When F1 I1 O1 Sr2 (Cmme) is calculated with DFT-HSE06, the calculated band gap E_g is 4.26 eV.